{"compound": "CaCu2P", "space_group": "I-4m2", "method": "GGA-PBEsol", "ħω_p,c [eV]": 4.289, "direction-averaged resistivity scaling figure of merit (ρ0λ) [10⁻¹⁶ Ω m²]": 15.95, "basal-plane ρλ [10⁻¹⁶ Ω m²]": 17.92, "bulk resistivity × MFP, c direction [10⁻¹⁶ Ω m²]": 13.07, "ν (Hill average)": 0.373}